Simulation summary

Calculations on NiSrOS (P4/nmm) with r²SCAN shifted to the HSE06 gap yield a computed excess of the optical onset over the energy gap of 0.59 eV, a direct-transition absorption onset at α = 10 × 10⁴ cm⁻¹ of 4.08 eV, an absorption coefficient at 589 nm from direct transitions of 0.00 per μm and a photovoltaic efficiency limit of a 0.5 μm film from direct optical transitions of 4.5 %.

Calculations on MgLiRbPo₂ (I4̄m2) with r²SCAN shifted to the HSE06 gap + spin-orbit coupling yield a computed excess of the optical onset over the energy gap of 0.10 eV, a direct-transition absorption onset at α = 10 × 10⁴ cm⁻¹ of 2.83 eV, an absorption coefficient at 589 nm from direct transitions of 4.6 per μm and a photovoltaic efficiency limit of a 0.5 μm film from direct optical transitions of 28.9 %.